With PBEsol, we obtain for orthorhombic V12CuGe3 in Pmmm a V/N of 12.9 Å³/atom.